Ag2PdF4 (#14); r²SCAN shifted to the HSE06 gap; n(0): 1.91; optical dielectric constant: 3.65; RI at 589 nm: 1.98; double refraction at long wavelengths: 0.126; birefringence Δn at 589 nm: 0.154; Abbe value: 16
AcAmZr2O7 (#74); r²SCAN shifted to the HSE06 gap; n(0): 1.99; optical dielectric constant: 3.94; RI at 589 nm: 2.02; double refraction at long wavelengths: 0.052; birefringence Δn at 589 nm: 0.069; Abbe value: 35
NiCr2O4 (#46); r²SCAN+U shifted to the HSE06 gap; n(0): 2.13; optical dielectric constant: 4.54; RI at 589 nm: 2.19; double refraction at long wavelengths: 0.026; birefringence Δn at 589 nm: 0.032; Abbe value: 25
HfV4S8 (P63/mmc); r²SCAN shifted to the HSE06 gap; n(0): 3.79; optical dielectric constant: 14.3; RI at 589 nm: 3.59; double refraction at long wavelengths: 0.745; birefringence Δn at 589 nm: 0.380; energy at which direct absorption first reaches 1 per micrometre: 1.21 eV
Au2Ga2SeS3 (#5); r²SCAN shifted to the HSE06 gap; n(0): 2.68; optical dielectric constant: 7.19; RI at 589 nm: 2.91; double refraction at long wavelengths: 0.430; birefringence Δn at 589 nm: 0.523; energy at which direct absorption first reaches 1 per micrometre: 2.67 eV
SnP4O12 (#15); r²SCAN shifted to the HSE06 gap; n(0): 1.61; optical dielectric constant: 2.59; RI at 589 nm: 1.62; double refraction at long wavelengths: 0.022; birefringence Δn at 589 nm: 0.023; Abbe value: 71
C12H32N2O9 (C2); r²SCAN+rVV10 shifted to the HSE06 gap; n(0): 1.55; optical dielectric constant: 2.39; RI at 589 nm: 1.56; double refraction at long wavelengths: 0.038; birefringence Δn at 589 nm: 0.041; Abbe value: 74
Rb2Mg3O4 (#15); r²SCAN shifted to the HSE06 gap; n(0): 1.67; optical dielectric constant: 2.79; RI at 589 nm: 1.69; double refraction at long wavelengths: 0.013; birefringence Δn at 589 nm: 0.014; Abbe value: 40